Computed values

Formula & Space group & Method & Result \\
\hline
Ru5NiCu4 & P3m1 & SevenNet-0 (machine-learned potential) & cell volume per atom 13.0 Å³/atom \\
β-(AlxGa1−x)2O3 (x = 0.75)/β-(AlxGa1−x)2O3 (x = 0.25) interface, strained to β-Al0.25Ga1.75O3 (010) & - & a dielectric-dependent hybrid with spin–orbit coupling & electron barrier from β-Al1.5Ga0.5O3 into β-Al0.5Ga1.5O3 -0.993 eV; calculated energy gap of β-Al1.5Ga0.5O3 6.705 eV; calculated energy gap of β-Al0.5Ga1.5O3 5.513 eV \\
TaVB3 & Cmcm & DFT-r2SCAN & E_f -0.77 eV atom⁻¹ \\
Gd2HfO5 & Pnma & DFT-r2SCAN & ΔE to next VB (same spin) 0.00 eV \\